{"formula": "alpha-magnesium sulfate", "case": "carbon substituting for oxygen, 8f site at (0, 0.25, 0.06)", "xc": "r²SCAN with HSE06 band edges", "unpaired electrons (charge +2)": 0.00, "unpaired electrons (charge +1)": 1, "unpaired electrons (charge 0)": 0.00, "unpaired electrons (charge -1)": 1, "unpaired electrons (charge -2)": 0.00}
{"formula": "rhombohedral NaBa₃TaO₆", "sg": "R3̄c, #167", "case": "vacancy on the oxygen sublattice", "xc": "r²SCAN with HSE06 band edges", "remark": "further charges may be stable", "unpaired electrons (charge +2)": 0.00, "unpaired electrons (charge +1)": 1, "unpaired electrons (charge 0)": 0.00}
{"formula": "majindeite (Mg₂Mo₃O₈)", "case": "vacancy on the magnesium sublattice, on the 2b lattice site, (x, y, z) = (1/3, 2/3, 0)", "xc": "r²SCAN with HSE06 band edges", "unpaired electrons (charge -1)": 1, "unpaired electrons (charge -2)": 0.00}
{"formula": "CaZrSi2O7", "sg": "C2", "case": "Zr on Si's site", "xc": "r²SCAN with HSE06 band edges", "unpaired electrons (charge +3)": 1, "unpaired electrons (charge +2)": 0.00, "unpaired electrons (charge +1)": 1, "unpaired electrons (charge 0)": 0.00, "unpaired electrons (charge -1)": 1, "unpaired electrons (charge -2)": 0.00}
{"formula": "reidite (zirconium silicate)", "sg": "I4₁/a, #88", "case": "vacancy on the zirconium sublattice", "xc": "r²SCAN with HSE06 band edges", "unpaired electrons (charge +2)": 0.00, "unpaired electrons (charge +1)": 1, "unpaired electrons (charge 0)": 0.00, "unpaired electrons (charge -3)": 1, "unpaired electrons (charge -4)": 0.00}
{"formula": "orthorhombic BaHgSe₂", "sg": "Pmc2₁, #26", "case": "vacancy on the mercury sublattice, site 2b, x/a = 0.5, y/b = 0.14, z/c = 0.51", "xc": "r²SCAN+rVV10 with HSE06 band edges", "unpaired electrons (charge +4)": 0.00, "unpaired electrons (charge +2)": 0.00, "unpaired electrons (charge -1)": 1, "unpaired electrons (charge -2)": 0.00}
{"formula": "tetragonal strontium stannate", "sg": "I4/mcm, #140", "case": "vacancy on the strontium sublattice", "xc": "r²SCAN with HSE06 band edges", "unpaired electrons (charge -1)": 1, "unpaired electrons (charge -2)": 0.00}
{"formula": "beta-lithium boron nitride", "case": "carbon substituting for nitrogen, Wyckoff position 4e at (0.07, 0.56, 0.78)", "xc": "r²SCAN with HSE06 band edges", "unpaired electrons (charge +1)": 2, "unpaired electrons (charge 0)": 1, "unpaired electrons (charge -1)": 0.00}
{"formula": "orthorhombic HgCd₂S₃", "sg": "Cmc2₁, #36", "case": "iron substituting for cadmium", "xc": "r²SCAN+rVV10 with HSE06 band edges", "remark": "further charges may be stable", "unpaired electrons (charge +1)": 5, "unpaired electrons (charge 0)": 4}
{"formula": "trigonal Cs₂PtC₂", "sg": "P3̄m1, #164", "case": "vacancy on the carbon sublattice", "xc": "r²SCAN with HSE06 band edges", "unpaired electrons (charge +2)": 0.00, "unpaired electrons (charge +1)": 1, "unpaired electrons (charge 0)": 2, "unpaired electrons (charge -1)": 1}
{"formula": "monoclinic Mg₂CdSe₃", "sg": "Cc, #9", "case": "cadmium-on-selenium antisite, 4a (0.37, 0.09, 0.12)", "xc": "r²SCAN+rVV10 with HSE06 band edges", "unpaired electrons (charge +3)": 1, "unpaired electrons (charge +2)": 0.00, "unpaired electrons (charge +1)": 1, "unpaired electrons (charge 0)": 0.00}
{"formula": "maricite-type AgMgVO₄", "case": "lithium substituting for magnesium", "xc": "r²SCAN with HSE06 band edges", "remark": "further charges may be stable", "unpaired electrons (charge 0)": 1, "unpaired electrons (charge -1)": 0.00}
{"formula": "orthorhombic BaIn₂Se₄", "sg": "Fddd, #70", "case": "fluorine substituting for selenium, 32h position, fractional coordinates 0.0, 0.09, 0.25", "xc": "r²SCAN+rVV10 with HSE06 band edges", "unpaired electrons (charge +1)": 0.00, "unpaired electrons (charge 0)": 1, "unpaired electrons (charge -1)": 0.00}
{"formula": "trigonal SrSnTeO₆", "sg": "P312, #149", "case": "fluorine substituting for oxygen", "xc": "r²SCAN with HSE06 band edges", "unpaired electrons (charge +1)": 0.00, "unpaired electrons (charge 0)": 1, "unpaired electrons (charge -1)": 0.00}
{"formula": "cubic ordered In₀.₇₅Al₀.₂₅As", "sg": "P4̄3m, #215", "case": "arsenic-on-indium antisite", "xc": "r²SCAN+rVV10 with HSE06 band edges", "unpaired electrons (charge +2)": 0.00, "unpaired electrons (charge +1)": 1, "unpaired electrons (charge 0)": 0.00}
{"formula": "monoclinic Y₃ONS₂", "sg": "C2/m, #12", "case": "phosphorus substituting for sulfur, 4i position, fractional coordinates 0.36, 0, 0.53", "xc": "r²SCAN with HSE06 band edges", "unpaired electrons (charge +3)": 0.00, "unpaired electrons (charge +2)": 1, "unpaired electrons (charge +1)": 0.00, "unpaired electrons (charge 0)": 1, "unpaired electrons (charge -1)": 0.00}
{"formula": "Mg5SeS4", "sg": "I4/mmm", "case": "Mg vacancy, site 2a at 0 0 0", "xc": "r²SCAN with HSE06 band edges", "unpaired electrons (charge -1)": 1, "unpaired electrons (charge -2)": 0.00}
{"formula": "orthorhombic scandium tantalate", "sg": "Pnc2, #30", "case": "tantalum self-interstitial", "xc": "r²SCAN with HSE06 band edges", "unpaired electrons (charge -1)": 0.00}
{"formula": "monoclinic Y(CN₂)F", "sg": "P2₁/m, #11", "case": "magnesium substituting for yttrium", "xc": "r²SCAN with HSE06 band edges", "remark": "further charges may be stable", "unpaired electrons (charge 0)": 1, "unpaired electrons (charge -1)": 0.00}
{"formula": "orthorhombic BiInS₃", "sg": "Pnma, #62", "case": "sulfur-on-indium antisite", "xc": "r²SCAN+rVV10 with HSE06 band edges", "unpaired electrons (charge +1)": 0.00, "unpaired electrons (charge 0)": 1, "unpaired electrons (charge -1)": 0.00}
{"formula": "cubic barium zirconate", "case": "lanthanum substituting for barium", "xc": "r²SCAN with HSE06 band edges", "remark": "further charges may be stable", "unpaired electrons (charge +1)": 0.00, "unpaired electrons (charge 0)": 1}
{"formula": "BaIn2O4", "sg": "P21/m", "case": "In vacancy, site 2e at 0.84 0.25 0.89", "xc": "r²SCAN with HSE06 band edges", "unpaired electrons (charge +3)": 0.00, "unpaired electrons (charge +2)": 1, "unpaired electrons (charge +1)": 2, "unpaired electrons (charge 0)": 1, "unpaired electrons (charge -2)": 1, "unpaired electrons (charge -3)": 0.00}
{"formula": "tetragonal Sc₂WO₆", "sg": "P4₂/mnm, #136", "case": "nitrogen substituting for oxygen, Wyckoff 8j, x = 0.31, y = 0.31, z = 0.35", "xc": "r²SCAN with HSE06 band edges", "unpaired electrons (charge 0)": 1, "unpaired electrons (charge -1)": 0.00}
{"formula": "Cs3IO5", "sg": "Cmcm", "case": "S on O's site, site 8g at 0.19 0.75 0.25", "xc": "r²SCAN with HSE06 band edges", "remark": "further charges may be stable", "unpaired electrons (charge +1)": 1, "unpaired electrons (charge 0)": 0.00}
{"formula": "trigonal Fr₃Lu(PO₄)₂", "sg": "P3̄m1, #164", "case": "calcium substituting for lutetium", "xc": "r²SCAN with HSE06 band edges", "remark": "further charges may be stable", "unpaired electrons (charge 0)": 1, "unpaired electrons (charge -1)": 0.00}
{"formula": "monoclinic YScO₂(O₂)", "sg": "Cm, #8", "case": "sulfur substituting for oxygen, 2a (0.78, 0, 0.66)", "xc": "r²SCAN with HSE06 band edges", "unpaired electrons (charge +4)": 0.00, "unpaired electrons (charge +3)": 1, "unpaired electrons (charge +2)": 0.00, "unpaired electrons (charge 0)": 0.00}
{"formula": "triclinic Nb₂Se₉", "sg": "P1̄, #2", "case": "antimony substituting for selenium, 2i position, fractional coordinates 0.08, 0.84, 0.17", "xc": "r²SCAN+rVV10 with HSE06 band edges", "remark": "further charges may be stable", "unpaired electrons (charge 0)": 1, "unpaired electrons (charge -1)": 0.00}
{"formula": "KNaSmTaO5", "sg": "P4/nmm", "case": "Ni on Ta's site", "xc": "r²SCAN with HSE06 band edges", "remark": "further charges may be stable", "unpaired electrons (charge 0)": 3, "unpaired electrons (charge -2)": 1, "unpaired electrons (charge -3)": 2}
{"formula": "Ba6SrZr(BO3)6", "sg": "R-3", "case": "La on Sr's site", "xc": "r²SCAN with HSE06 band edges", "remark": "further charges may be stable", "unpaired electrons (charge +1)": 0.00, "unpaired electrons (charge 0)": 1}
{"formula": "triclinic strontium germanate", "sg": "P1̄, #2", "case": "aluminum substituting for germanium, 2i position, fractional coordinates 0.24, 0.2, 0.86", "xc": "r²SCAN with HSE06 band edges", "unpaired electrons (charge +1)": 0.00, "unpaired electrons (charge 0)": 1, "unpaired electrons (charge -1)": 0.00}
{"formula": "löllingite (iron diarsenide)", "case": "phosphorus substituting for arsenic", "xc": "r²SCAN with HSE06 band edges", "unpaired electrons (charge +1)": 1, "unpaired electrons (charge 0)": 0.00}
{"formula": "chalcopyrite copper indium sulfide", "sg": "I4̄2d, #122", "case": "sulfur self-interstitial", "xc": "r²SCAN with HSE06 band edges", "unpaired electrons (charge +2)": 0.00, "unpaired electrons (charge +1)": 1, "unpaired electrons (charge 0)": 0.00}